First-principles data

We ran DFT-r2SCAN on K3P4F3 in P2/m and found that its volume is 18 Å³ per atom.